DFT results

* Cd2HgZnS4 (No. 6), Pm ordered phase, 46% dissimilar pairs: SevenNet-0 (machine-learned potential) energy relative to the Pm order with 62% unlike pairs 0.295 meV/atom